When the rubidium thallium gold selenide Rb3TlAu6Se5 (P-62c) is calculated with r²SCAN+rVV10, the unit cell volume (Z = 2) is 876.9 Å³ and the volume per atom is 29.23 Å³.
We ran HSE on CuGe2O5 (Pmc21) and found that its unit cell volume is 227.8 Å³ and its number of formula units Z is 2.
We ran PET-OMat-S (machine-learned potential) on the chromium iron boride CrFeB4 (P6/mmm) and found that its unit cell volume (Z = 2) is 89.16 Å³.
When PbTiF6 (Fm-3m) is calculated with r²SCAN+U, the unit cell volume is 647.7 Å³ and the number of atoms in the cell is 32.
We ran r²SCAN on the palladium tin arsenide Pd5SnAs (P4/mmm) and found that its unit cell volume (Z = 1) is 113.7 Å³ and its volume per atom is 16.25 Å³.
We ran r²SCAN on BaFeTeO6 (C2) and found that its unit cell volume is 267.5 Å³ and its number of formula units Z is 2.
We ran r²SCAN on Sr4CoNbO8 (Cmmm) and found that its unit cell volume is 375.2 Å³, its number of formula units Z is 2 and its volume per atom is 13.40 Å³.
When the Nb-Fe-Sn compound Nb2Fe3Sn2 (R3m) is calculated with HSE, the unit cell volume (hexagonal axes) is 319.6 Å³ and the number of formula units Z is 3.